| compound | method | remark | isochoric specific heat capacity from harmonic phonons at 100 K [J/(g K)] | isochoric specific heat capacity from harmonic phonons at 150 K [J/(g K)] | isochoric specific heat capacity from harmonic phonons at 200 K [J/(g K)] | isochoric specific heat capacity from harmonic phonons at 250 K [J/(g K)] | isochoric specific heat capacity from harmonic phonons at 300 K [J/(g K)] | isochoric specific heat capacity from harmonic phonons at 400 K [J/(g K)] |
|---|---|---|---|---|---|---|---|---|
| melt-quenched amorphous Ge$_{38}$Sb$_{25}$Se$_{37}$ | r2SCAN+rVV10 | a learned potential made the glass | 0.206 | 0.243 | 0.260 | 0.268 | 0.273 | 0.279 |